DFT results

Sr$_{3}$W$_{2}$O$_{9}$ in R$\bar{3}$c / r²SCAN+SOC / hole-band spin splitting: 0.00 meV / valence-band spin-splitting strength α$_{v}$: 0.00 eV Å / spin-orbit-induced spin splitting in the conduction band: 0.00 meV / SOC-induced spin-splitting parameter α (conduction band): 0.00 eV Å
ZrGe$_{2}$O$_{6}$ in C2/c / r²SCAN+SOC / hole-band spin splitting: 0.00 meV / valence-band spin-splitting strength α$_{v}$: 0.00 eV Å / spin-orbit-induced spin splitting in the conduction band: 0.00 meV / SOC-induced spin-splitting parameter α (conduction band): 0.00 eV Å
LaCl$_{2}$F in C2/c / r²SCAN+SOC / hole-band spin splitting: 0.00 meV / valence-band spin-splitting strength α$_{v}$: 0.00 eV Å / spin-orbit-induced spin splitting in the conduction band: 0.00 meV / SOC-induced spin-splitting parameter α (conduction band): 0.00 eV Å
ordered Cs$_{0.75}$Rb$_{0.25}$Cl in Cmmm / r²SCAN+SOC / hole-band spin splitting: 0.00 meV / valence-band spin-splitting strength α$_{v}$: 0.00 eV Å / spin-orbit-induced spin splitting in the conduction band: 0.00 meV / SOC-induced spin-splitting parameter α (conduction band): 0.00 eV Å
trirutile zinc tantalate / r²SCAN+SOC / hole-band spin splitting: 0.00 meV / valence-band spin-splitting strength α$_{v}$: 0.00 eV Å / spin-orbit-induced spin splitting in the conduction band: 0.00 meV / SOC-induced spin-splitting parameter α (conduction band): 0.00 eV Å
RbH3 in R3m / r²SCAN+SOC / hole-band spin splitting: 0.00 meV / spin-orbit-induced spin splitting in the conduction band: 14 meV
RhSbS in P2$_{1}$3 / r²SCAN+SOC / hole-band spin splitting: 110 meV / spin-orbit-induced spin splitting in the conduction band: 11 meV
K$_{2}$MoI$_{4}$O$_{14}$ in C2/c / r²SCAN+SOC / hole-band spin splitting: 0.00 meV / valence-band spin-splitting strength α$_{v}$: 0.00 eV Å / spin-orbit-induced spin splitting in the conduction band: 0.00 meV / SOC-induced spin-splitting parameter α (conduction band): 0.00 eV Å
ordered CsK$_{0.5}$Na$_{0.5}$S in Ibam / r²SCAN+SOC / hole-band spin splitting: 0.00 meV / valence-band spin-splitting strength α$_{v}$: 0.00 eV Å / spin-orbit-induced spin splitting in the conduction band: 0.00 meV / SOC-induced spin-splitting parameter α (conduction band): 0.00 eV Å
C15H14Br2N2O3 in P-1 / r²SCAN+SOC / hole-band spin splitting: 0.00 meV / valence-band spin-splitting strength α$_{v}$: 0.00 eV Å / spin-orbit-induced spin splitting in the conduction band: 0.00 meV / SOC-induced spin-splitting parameter α (conduction band): 0.00 eV Å
RbSCN (rubidium thiocyanate) in Pnma / r²SCAN+SOC / hole-band spin splitting: 0.00 meV / valence-band spin-splitting strength α$_{v}$: 0.00 eV Å / spin-orbit-induced spin splitting in the conduction band: 0.00 meV / SOC-induced spin-splitting parameter α (conduction band): 0.00 eV Å
LiYSiO$_{4}$ in Pnma / r²SCAN+SOC / hole-band spin splitting: 0.00 meV / valence-band spin-splitting strength α$_{v}$: 0.00 eV Å / spin-orbit-induced spin splitting in the conduction band: 0.00 meV / SOC-induced spin-splitting parameter α (conduction band): 0.00 eV Å
HgHfSe$_{2}$ in R$\bar{3}$m / r²SCAN+SOC / hole-band spin splitting: 0.00 meV / valence-band spin-splitting strength α$_{v}$: 0.00 eV Å / spin-orbit-induced spin splitting in the conduction band: 0.00 meV / SOC-induced spin-splitting parameter α (conduction band): 0.00 eV Å
RbSnS$_{3}$ in P$\bar{1}$ / r²SCAN+SOC / hole-band spin splitting: 0.00 meV / valence-band spin-splitting strength α$_{v}$: 0.00 eV Å / spin-orbit-induced spin splitting in the conduction band: 0.00 meV / SOC-induced spin-splitting parameter α (conduction band): 0.00 eV Å
C$_{16}$H$_{38}$Br$_{2}$N$_{2}$O$_{2}$ in P$\bar{1}$ / r²SCAN+SOC / hole-band spin splitting: 0.00 meV / valence-band spin-splitting strength α$_{v}$: 0.00 eV Å / spin-orbit-induced spin splitting in the conduction band: 0.00 meV / SOC-induced spin-splitting parameter α (conduction band): 0.00 eV Å
LaTiTa3O11 in C2 / r²SCAN+SOC / hole-band spin splitting: 0.00 meV / valence-band spin-splitting strength α$_{v}$: 0.06 eV Å / spin-orbit-induced spin splitting in the conduction band: 64 meV